Within r2SCAN + spin-orbit coupling, LaMn2Ni3 [P6/mmm] is found to have a μ_orb of Ni (spins ∥ c) of 0.034 μ_B and an orbital moment μL of Ni for spins parallel to the a axis of 0.032 μ_B.
Within r2SCAN + spin-orbit coupling, CrIrI6 [C2] is found to have a Cr orbital moment for magnetization along the b axis of 0.051 μ_B.
Within r2SCAN + spin-orbit coupling, cubic Mn2IrSi [#216] is found to have a μ_orb of Ir (spins ∥ [1 −1 1]) of -0.027 μ_B.
cubic MnO2 [#227] was studied in r2SCAN + spin-orbit coupling, where its orbital moment μL of Mn for spins parallel to the a axis equals -0.014 μ_B and its orbital moment μL of O for spins parallel to the a axis equals 0.002 μ_B.
VWCr14 [Cmmm] was studied in r2SCAN + spin-orbit coupling, where its μ_orb of V (spins ∥ c) equals -0.027 μ_B and its orbital moment μL of V for spins parallel to the a axis equals -0.022 μ_B.
orthorhombic SrMnO2I [#63] was studied in r2SCAN + spin-orbit coupling, where its I orbital moment for magnetization along the b axis equals 0.000 μ_B.
monoclinic RbTi2Br6 [#12] was studied in r2SCAN + spin-orbit coupling, where its μ_orb of Ti (spins ∥ [3 0 −4]) equals -0.017 μ_B and its Ti orbital moment for magnetization along the b axis equals -0.019 μ_B.
Within r2SCAN + spin-orbit coupling, CrMn2Fe [Fm-3m] is found to have an orbital moment μL of Cr for spins parallel to the a axis of -0.014 μ_B, an orbital moment μL of Mn for spins parallel to the a axis of 0.007 μ_B and an orbital moment μL of Fe for spins parallel to the a axis of -0.013 μ_B.
Within r2SCAN + spin-orbit coupling, Rh2CrAl [Fm-3m] is found to have a μ_orb of Rh (spins ∥ [1 1 −1]) of -0.009 μ_B and a μ_orb of Rh (spins ∥ [1 −1 0]) of -0.004 μ_B.
Within r2SCAN + spin-orbit coupling, tetragonal CoZn4 [#87] is found to have a μ_orb of Co (spins ∥ c) of 0.063 μ_B and an orbital moment μL of Co for spins parallel to the a axis of 0.054 μ_B.
Within r2SCAN + spin-orbit coupling, VMoS4 [P-6m2] is found to have a μ_orb of V (spins ∥ c) of -0.006 μ_B and an orbital moment μL of V for spins parallel to the a axis of -0.004 μ_B.
Within r2SCAN + spin-orbit coupling, CsCl-type MnHg [#221] is found to have an orbital moment μL of Mn for spins parallel to the a axis of -0.024 μ_B.